According to r²SCAN, Mg2Zr2Rh3 [R-3m, No. 166] has a unit cell volume (hexagonal axes) of 384.7 Å³ and a number of atoms in the cell of 21.